Calculated properties

When zinc nickel oxide (Zn<sub>2</sub>NiO<sub>3</sub>) (space group P-3m1, No. 164) is calculated with evGW@r2SCAN, the calculated energy band gap is 3.15 eV.

We ran r2SCAN on an ErZn<sub>12</sub>/Ge(110) stack and found that its interfacial energy is 0.70 J m-2.

When C<sub>18</sub>H<sub>8</sub>B<sub>2</sub>N<sub>4</sub>O<sub>4</sub> (space group P-1, No. 2) is calculated with r2SCAN+rVV10, the E_above_hull is 457 meV per atom, the energy of cohesion is 5.67 eV atom⁻¹ and the density is 1.55 g/cm³.

When palladium copper silicide (Pd<sub>5</sub>Cu<sub>2</sub>Si) (space group Pbam, No. 55) is calculated with r2SCAN, the L* value is 81, the a* is 1, the CIELAB b* (+ yellow, − blue) is 4 and the CIELAB chroma C* is 5.

We ran r2SCAN+U+rVV10 on cesium hexachlorotungstate(V) (CsWCl<sub>6</sub>) (space group C2/c, No. 15) and found that its root-mean-square displacement of Cs along one axis at 0 K is 0.051 Å, its root-mean-square displacement of W along one axis at 0 K is 0.038 Å and its root-mean-square displacement of Cl along one axis at 0 K is 0.064 Å.

When chalcopyrite zinc tin nitride (P = 2.5 GPa) is calculated with MS-B86bl, the volume is 13.6 A^3/atom.

We ran r2SCAN on LiB<sub>6</sub>C (space group Amm2, No. 38) (remark: signs depend on the cell's orientation) and found that its frequency-doubling coefficient d<sub>32</sub> is 1.68 pm/V, its frequency-doubling coefficient d<sub>31</sub> is 1.11 pm/V and its frequency-doubling coefficient d<sub>33</sub> is -0.31 pm/V.

When holes in GaSiO<sub>3</sub> (space group P-31m, No. 162) is calculated with r2SCAN + spin-orbit coupling, the 900 K Seebeck coefficient when doped to 1e+18 carriers per cubic centimeter is 654 μV K⁻¹, the 900 K Seebeck coefficient when doped to 1e+19 carriers per cubic centimeter is 457 μV K⁻¹, the 900 K Seebeck coefficient when doped to 1e+20 carriers per cubic centimeter is 269 μV K⁻¹ and the 900 K Seebeck coefficient when doped to 1e+21 carriers per cubic centimeter is 135 μV K⁻¹.

We ran r2SCAN on rubidium magnesium thallium fluoride (RbMgTlF<sub>4</sub>) (space group I4mm, No. 107) (-2.4% (001) biaxial strain) and found that its ε<sub>s</sub> is 12.1.

When tau-MnAl (space group P4/mmm) is calculated with Meep, on r2SCAN, the WGP extinction ratio at 248 nm is 31.7 dB and the pass-axis transmittance of the wire grid at 248 nm is 45 %.

When Ba3Nb4O12 (space group Im-3m) is calculated with r2SCAN with the coupling to phonons, the r2SCAN electronic specific heat coefficient γ, including any spin-orbit correction is 10.89 mJ/(mol K²).

When strontium indium arsenide (SrInAs) (space group P3m1, No. 156) is calculated with r2SCAN+rVV10, the formation energy is -0.86 eV atom⁻¹.

When a-Ge–As–Se (38 at.% Ge, 28 at.% As and 34 at.% Se) is calculated with r2SCAN+rVV10 (remark: a learned potential made the glass; this method failed its lab check; its conductivities tend to be low), the harmonic Allen-Feldman heat conductivity at 300 K is 0.202 W/mK and the heat diffusivity at 300 K is 0.134 mm²/s.

We ran r2SCAN on Sr<sub>6</sub>YSc(BO<sub>3</sub>)<sub>6</sub> (space group R-3, No. 148) and found that its mean Bader basin volume V<sub>Bader</sub> of Sr is 16.5 Å³, its mean Bader basin volume V<sub>Bader</sub> of Y is 12.4 Å³, its mean Bader basin volume V<sub>Bader</sub> of Sc is 8.1 Å³, its mean Bader basin volume V<sub>Bader</sub> of B is 1.5 Å³ and its mean Bader basin volume V<sub>Bader</sub> of O is 15.2 Å³.

When intermetallic WRhPt (space group I4mm, No. 107) is calculated with r2SCAN, the volume is 14.8 A^3/atom.

When holes in lithium zinc orthogermanate (Li<sub>2</sub>ZnGeO<sub>4</sub>) (space group Pmn2<sub>1</sub>, No. 31) is calculated with r2SCAN + spin-orbit coupling, the 600 K Seebeck coefficient when doped to 1e+18 carriers per cubic centimeter is 852 μV K⁻¹, the 600 K Seebeck coefficient when doped to 1e+19 carriers per cubic centimeter is 653 μV K⁻¹, the 600 K Seebeck coefficient when doped to 1e+20 carriers per cubic centimeter is 455 μV K⁻¹ and the 600 K Seebeck coefficient when doped to 1e+21 carriers per cubic centimeter is 260 μV K⁻¹.